Compound & Symmetry & Theory & Result \\
\hline
PbBiCu$_{4}$FeS$_{6}$ & No. 26 & r²SCAN & second-order elastic constant C$_{11}$ 125 GPa; second-order elastic constant C$_{12}$ 56.6 GPa; second-order elastic constant C$_{13}$ 37.8 GPa; second-order elastic constant C$_{22}$ 109 GPa; second-order elastic constant C$_{23}$ 43.0 GPa; second-order elastic constant C$_{33}$ 106 GPa \\
K$_{3}$Na(SeO$_{4}$)$_{2}$ & No. 15 & r²SCAN & second-order elastic constant C$_{46}$ 0.3 GPa \\
PbCu$_{2}$(TeO$_{3}$)$_{2}$Cl$_{2}$ & No. 4 & r²SCAN & second-order elastic constant C$_{46}$ 0.4 GPa \\